First-principles data

Ca5GeSe6 in C2/m, no. 12 by r2SCAN+rVV10 -> minimum Ge–Se interatomic distance 2.89 Å, minimum Ca–Se interatomic distance 2.93 Å
ScIr3B3 in P6_3/m, no. 176 by r²SCAN -> minimum Ir–B interatomic distance 2.11 Å, minimum Sc–B interatomic distance 2.56 Å
La6GeP2S3 in C2/m, no. 12 by r2SCAN+rVV10 -> minimum La–P interatomic distance 2.96 Å, minimum La–Ge interatomic distance 3.00 Å, minimum La–S interatomic distance 3.00 Å
Zr8Rh3Ag in P4/mmm, no. 123 by r²SCAN -> minimum Zr–Rh interatomic distance 2.85 Å, minimum Zr–Ag interatomic distance 3.02 Å
Na2HgGeBr6 in R3, no. 146 by r2SCAN+rVV10 -> minimum Hg–Br interatomic distance 2.56 Å, minimum Ge–Br interatomic distance 2.57 Å, minimum Na–Br interatomic distance 2.89 Å
Sr3Ag3Al in C2/m, no. 12 by r²SCAN -> minimum Ag–Al interatomic distance 2.65 Å, nearest-neighbour Ag–Ag distance 2.86 Å, minimum Sr–Ag interatomic distance 3.29 Å
alpha-LiUO2(PO4) by r²SCAN -> minimum P–O interatomic distance 1.53 Å, minimum U–O interatomic distance 1.77 Å, minimum Li–O interatomic distance 1.93 Å
BaAu2SnSi in P4/nmm, no. 129 by r²SCAN -> minimum Au–Si interatomic distance 2.49 Å, minimum Au–Sn interatomic distance 2.92 Å, minimum Ba–Au interatomic distance 3.47 Å
Hf2Cu in C2/m, no. 12 by r²SCAN -> nearest-neighbour Cu–Cu distance 2.47 Å, minimum Hf–Cu interatomic distance 2.64 Å
Mg2FeIrGe2 in Ibam by r²SCAN -> minimum Fe–Ge interatomic distance 2.47 Å, minimum Ir–Ge interatomic distance 2.55 Å, minimum Mg–Ge interatomic distance 2.74 Å
CaSc3Rh4 in R-3m, no. 166 by r²SCAN -> minimum Sc–Rh interatomic distance 2.71 Å, minimum Ca–Rh interatomic distance 2.85 Å
Mg6AgGa2 in C2/m, no. 12 by r²SCAN -> minimum Mg–Ag interatomic distance 2.79 Å, minimum Mg–Ga interatomic distance 2.84 Å
cubic Laves phase NdIr2 by r²SCAN -> nearest-neighbour Ir–Ir distance 2.70 Å, minimum Nd–Ir interatomic distance 3.17 Å
KZrS2F in P2_1/m, no. 11 by r²SCAN -> minimum Zr–F interatomic distance 2.00 Å, minimum Zr–S interatomic distance 2.52 Å, minimum K–F interatomic distance 2.60 Å
SrPt2GeSi in P4/nmm by r²SCAN -> minimum Pt–Si interatomic distance 2.45 Å, minimum Pt–Ge interatomic distance 2.54 Å, minimum Sr–Si interatomic distance 3.29 Å
Li2MnI4 in I-42m by r2SCAN+U+rVV10 -> minimum Mn–I interatomic distance 2.72 Å, minimum Li–I interatomic distance 2.79 Å